First-principles data

Calculations on AmZrO3 (Pnma) with r2SCAN meta-GGA yield a hole mass (along c) of 7.7 m_e, a hole mass (along a) of 15 m_e and a hole mass (along b) of 19 m_e.